{"compound": "TaNi2", "space_group": "I4/mmm", "system": "+1% uniaxial strain along [110]", "method": "DFT-PBE", "DOS within ~0.2 eV of EF [states/eV per atom]": 0.434, "⟨vF⟩ [10⁵ m/s]": 4.198}